Calculated properties

MgAl2Se4 (I-4, tetragonal) by HSE06 => calculated E_g (direct) 3.78 eV, calculated electronic band gap E_g with SOC included 3.65 eV, calculated lowest direct bandgap including spin-orbit interaction 3.65 eV
Y3Pt4Ga2 (C2/m) by r2SCAN => interband imaginary permittivity ε″ at 3 eV 11, interband imaginary permittivity ε″ at 5 eV 7.4
ferric titanate (C2, monoclinic) by r2SCAN+U => calculated E_gap 2.43 eV; vs lab value: Fe2TiO5 (Cmcm): band gap = 2.2 eV
WAl5 (P6322) by r2SCAN => phonon energy ħω below which 50% of the resistivity ρ(77 K) arises 17 meV
BaSrBiO4 (I4mm) by r2SCAN => real permittivity ε′ at 633 nm 2.8, imaginary relative permittivity (2nk) at 633 nm 0.11
Sr2GaN (Pnma, orthorhombic) by r2SCAN => mean atomic volume 24.5 Å³/atom
CuIn2AsSe2 (I-4m2, tetragonal), Br dopant on a Se site, substituted fraction x = 1/10 by SOGGA => energy of substitution 0.57 eV
LaCoNiAs2 (I-4m2, tetragonal), -3% [001] uniaxial strain, lateral dimensions fixed by PBEsol (remark: without LO-TO splitting) => highest phonon wavenumber at q = 0 (without LO–TO splitting) 264 cm⁻¹
YCo2B6 (Immm, orthorhombic) by PBEsol+DMFT at 600 K with a fixed double counting, paramagnetic => charge gap of the paramagnetic DMFT solution 0.0 eV, DMFT mass enhancement 1/Z 1.20, γ_DMFT per f.u. 7.2 mJ/(mol K²), largest equal-time local moment ⟨m_z²⟩^(1/2) from dynamical mean-field theory (DMFT) 1.42 μ_B, largest PM-state long-lived site magnetic moment along one axis calculated with DMFT 0.11 μ_B
interface between beryllium and Ga2AsSb(001) by r2SCAN with HSE06 band edges (remark: this method failed a lab check: a barrier's change between two contacts on one III–V crystal; this method failed a lab check: a barrier's change between two nitrides or other such compounds on Si or Ge) => Schottky barrier Φ_n 0.04 eV, Schottky barrier Φ_p 0.37 eV
VNi3 on AlGaN2(0001) by r2SCAN with HSE06 band edges (remark: this method failed its lab check) => Schottky barrier Φ_n 2.17 eV, Schottky barrier Φ_p 2.01 eV
ThRu2GeSi (I4mm) by r2SCAN => real permittivity ε′ at 633 nm 10, imaginary relative permittivity (2nk) at 633 nm 16
vacancy-ordered double perovskite thallium zirconium chloride by r2SCAN+rVV10 => mean atomic volume 27.1 Å³/atom
post-titanite CaGe2O5 by r2SCAN => largest ω_LO among the polar modes 789 cm⁻¹
CrTa4Se4 (Pbam) by r2SCAN+rVV10 (remark: metallic, and in good metals electrons carry most of the heat) => K/μ 1.57, longitudinal speed of sound 2.74 km s⁻¹, transverse elastic wave velocity v_t 1.61 km s⁻¹, mean sound velocity v_m 1.79 km s⁻¹, Debye temperature 189 K, minimum lattice thermal conductivity 0.42 W m-1 K-1
FrLaZnSe3 (Cmcm, orthorhombic) by r2SCAN+rVV10 => EFG tensor eigenvalue V_zz for Fr 9.85 ×10²¹ V/m², asymmetry parameter η of the Fr EFG tensor 0.83, EFG tensor eigenvalue V_zz for La 5.21 ×10²¹ V/m², asymmetry parameter η of the La EFG tensor 0.13, abs(C_Q) for La 25.9 MHz, frequency of the uppermost La NQR line 5.55 MHz
SrCrO4 (I41/a), O vacancy by r2SCAN with HSE06 band edges (remark: further charges may be stable) => (+/2+) defect level above the top of the valence band 2.21 eV, (+/2+) defect level below the bottom of the conduction band 1.64 eV
V2In2N (R-3m, rhombohedral) by PBEsol (remark: doubtful: two programs disagree under PBEsol) => out-of-plane (c-axis) ρλ product 11.85 10⁻¹⁶ Ω m²
MgNiFe4O8 (C2/m, monoclinic) by r2SCAN+U => m_e* along b 1.1 mₑ, electron effective mass along [001] 3.6 mₑ, m_e* (⊥ bc) 26 mₑ
PuSi2 (P6/mmm) by r2SCAN => lightness in the CIE L*a*b* color space 81, CIELAB a* 2, b* 2, metric chroma C*_ab 3
chiolite (Na5Al3F14) by r2SCAN => ΔH_f -3.52 eV/atom; vs lab value: formation enthalpy = -7581.4 kJ/mol, or -3.5716 eV/atom (chiolite, single crystal, 298.15 K, solid-electrolyte emf)
HgCd2O3 (R-3m, rhombohedral), vacant Cd site, in equilibrium with the host's decomposition products by r2SCAN with HSE06 band edges (remark: further charges may be stable) => formation energy ΔE_f with the Fermi level at the center of the bandgap 4.16 eV
Ca3CdO4(31-1) (C2/m, monoclinic) by r2SCAN => specific surface energy 0.77 J/m2
θ-alumina (C2/m, monoclinic), complex of a F dopant on an O site and a F dopant on an O site by HSE06 => total spin moment for q = +2 0 μ_B, total spin moment for q = 0 0 μ_B, total spin moment for q = -1 1 μ_B, total spin moment for q = -2 0 μ_B
Mg2Zn2In3 (Cmmm, orthorhombic) by r2SCAN => Zn–Zn nearest-neighbor distance 2.50 angstrom, nearest-neighbour bond length d(Zn–In) 2.67 angstrom, nearest-neighbour bond length d(Mg–Zn) 2.82 angstrom, In–In nearest-neighbor distance 3.02 angstrom
GaBiO4 (Cmmm, orthorhombic), in the unit cell of InBiO4 by PBEsol => calculated E_gap 0.00 eV
IrPS (P213) by r2SCAN => C11 459 GPa, C12 77.3 GPa, C44 113 GPa
BeCdGe2P4 (I-4, tetragonal), interstitial H, growth conditions most conducive to defect formation by r2SCAN with HSE06 band edges => formation energy at the VBM for charge state +1 0.81 eV, formation energy at the VBM for charge state 0 2.31 eV, formation energy at the VBM for charge state -1 3.07 eV, formation energy at the VBM for charge state -2 5.34 eV
HfRhBi (F-43m) by evGW0@r2SCAN => calculated E_gap 0.53 eV
La3Zn2In3 (Cmcm, orthorhombic) by r2SCAN => C_abs/V of a small sphere in water (400–700 nm) 17 μm²/μm³, C_abs/V of a small sphere in water (700–1350 nm) 4.7 μm²/μm³
Ti3Ta3Ir2 (R32) by r2SCAN => spectral reflectance R(λ) at 450 nm 64 %, spectral reflectance R(λ) at 550 nm 64 %, spectral reflectance R(λ) at 633 nm 64 %, spectral reflectance R(λ) at 650 nm 64 %
Ti3GeO8 (C222), neutral O vacancy, O-rich by r2SCAN => energy of formation 4.57 eV